Computed values

Formula	Space group	System	Functional	Remark	Result
BaSbO2Cl	Cmcm, #63	Sb antisite on the Ba site	r2SCAN with HSE06 band edges	further charges may be stable	transition level above valence band (-1/-3) 3.19 eV; transition level below conduction band (-1/-3) 0.79 eV
Cu2ScInO4	P-3m1	N on O's site, site 2d at 1/3 2/3 0.41	HSE06 hybrid DFT	further charges may be stable	transition level above valence band (0/-1) 0.43 eV; transition level below conduction band (0/-1) 1.68 eV
Ag4HgGe2S7	Cc, #9	F-for-S substitution, site 4a at 0.39 0.19 0.61	r2SCAN with HSE06 band edges	-	transition level above valence band (+1/-1) 1.46 eV; transition level below conduction band (+1/-1) 0.17 eV
γ-Si3N4	Fd-3m	Si on N's site	r2SCAN with HSE06 band edges	-	transition level above valence band (+3/+2) 2.44 eV; transition level below conduction band (+3/+2) 2.31 eV; transition level above valence band (+2/+1) 2.82 eV; transition level below conduction band (+2/+1) 1.94 eV; transition level above valence band (+1/0) 3.07 eV; transition level below conduction band (+1/0) 1.68 eV
black P	Cmce	Se on P's site	r2SCAN+rVV10 with HSE06 band edges	-	transition level above valence band (+1/0) 0.12 eV; transition level below conduction band (+1/0) 0.28 eV
Ba3Bi2(PO4)4	C2/c, #15	K-for-Ba substitution, site 8f at 0.22 0.06 0.77	r2SCAN with HSE06 band edges	further charges may be stable	transition level above valence band (0/-1) 1.53 eV; transition level below conduction band (0/-1) 4.00 eV
magnesium silver antimonide (MgAgSb)	I-4c2, #120	interstitial H atom	HSE06 hybrid DFT	further charges may be stable	transition level above valence band (+1/-1) 0.25 eV; transition level below conduction band (+1/-1) 0.04 eV
ordered Mg0.75Hg0.25Se	P-43m, #215	Se interstitial	r2SCAN+rVV10 with HSE06 band edges	-	transition level above valence band (+2/+1) 0.39 eV; transition level below conduction band (+2/+1) 1.95 eV; transition level above valence band (+1/0) 0.53 eV; transition level below conduction band (+1/0) 1.80 eV
Sr2Hf3O8	C2/m	F on O's site, site 8j at 0.1 0.22 0.89	r2SCAN with HSE06 band edges	further charges may be stable	transition level above valence band (+1/0) 5.12 eV; transition level below conduction band (+1/0) 0.83 eV
barium neodymium gallium oxide (BaNdGaO4)	P2_12_12_1, #19	Mg-for-Ga substitution	HSE06 hybrid DFT	4f levels left out	transition level above valence band (0/-1) 0.92 eV; transition level below conduction band (0/-1) 4.55 eV
rubidium gallium chromium oxide (RbGaCr2O8)	C2/m, #12	P-for-Cr substitution	HSE06 hybrid DFT	-	transition level above valence band (+1/0) 0.14 eV; transition level below conduction band (+1/0) 3.63 eV; transition level above valence band (0/-1) 1.47 eV; transition level below conduction band (0/-1) 2.29 eV
PtP2S6	C2, #5	S vacancy, site 4c at 0.24 0.84 0.24	DD-RSH-CAM	further charges may be stable	transition level above valence band (+1/0) 0.34 eV; transition level below conduction band (+1/0) 1.75 eV; transition level above valence band (0/-1) 1.14 eV; transition level below conduction band (0/-1) 0.94 eV
wurtzite AlAs	P63mc	As on Al's site	r2SCAN with HSE06 band edges	further charges may be stable	transition level above valence band (+2/+1) 0.46 eV; transition level below conduction band (+2/+1) 1.93 eV; transition level above valence band (+1/0) 0.94 eV; transition level below conduction band (+1/0) 1.46 eV; transition level above valence band (0/-2) 2.16 eV; transition level below conduction band (0/-2) 0.23 eV
thulium actinium tungsten oxide (TmAcWO6)	P312, #149	Tm antisite on the Ac site	HSE06 hybrid DFT	4f levels left out	transition level above valence band (+1/0) 0.92 eV; transition level below conduction band (+1/0) 3.76 eV
MgHgSn2As4	I-4	La on Hg's site	DD-RSH-CAM	further charges may be stable	transition level above valence band (+1/0) 0.51 eV; transition level below conduction band (+1/0) 0.00 eV
C8H4F3N	P2_1/c, #14	O-for-F substitution, site 4e at 0.44 0.51 0.36	r2SCAN+rVV10 with HSE06 band edges	-	transition level above valence band (+1/0) 0.20 eV; transition level below conduction band (+1/0) 4.57 eV; transition level above valence band (0/-1) 1.85 eV; transition level below conduction band (0/-1) 2.92 eV